Simulation summary

Compound  Symmetry  Functional  Result
LiNb3O8  Cmcm  r²SCAN  hole mass (along a) 3.1 m_e; hole mass (along c) 5.4 m_e
Mn₃Fe(PO₄)₄  #8  r2SCAN+U  hole mass (along b) 0.74 m_e; hole mass (along c) 8.0 m_e; hole mass (along a) 22 m_e